Simulation summary

[HSE06 hybrid DFT] Cu2AgNi3O6 (#12) (remark: doubtful; another spin order may be lower): total spin moment per formula unit = 3.0 μB
[optB86b-vdW] CuBeTe2 (#164): total spin moment per formula unit = 0.00 μB
[r²SCAN+rVV10] TlGeCl3 (#7): total spin moment per formula unit = 0.00 μB
[HSE06 hybrid DFT] Pd3Ni7 (C2/m): total spin moment per formula unit = 7.10 μB
[r²SCAN+rVV10] Cd2ZnSe2S (#36): total spin moment per formula unit = 0.00 μB
[BEEF-vdW] Co2Cu5Al (#25) (remark: another spin order may be lower): total spin moment per formula unit = 2.01 μB
[r²SCAN+rVV10] Bi2S6O21 (#2): total spin moment per formula unit = 0.00 μB
[DFT (PBE)] MnNiGaSn (#216) (remark: another spin order may be lower): total spin moment per formula unit = 3.79 μB